{"formula": "monoclinic AlO(OH)", "sg": "P21", "xc": "r²SCAN+rVV10", "computed band gap Eg of an isolated single layer [eV]": 5.61}